First-principles data

Task: estimate the r2SCAN result for orthorhombic LaSb3O9 in #63 (at 300 K).
Answer: median free path ℓ of the phonons that carry heat 39 nm, median vg (heat carriers) 2.8 km s⁻¹ and median τ of heat-carrying phonons 12 ps

Task: estimate the PBEsol result for tetragonal BaCuCrAs2 in #119 (spins up-up-down).
Answer: mean density of states in a window of roughly ±0.4 eV centred on EF 0.756 states/eV per atom, spin polarization around the Fermi energy 7.71 %, highest spin moment of any atom 2.320 μ_B and relative energy (ferromagnetic start = 0) 207.4 meV per Cr atom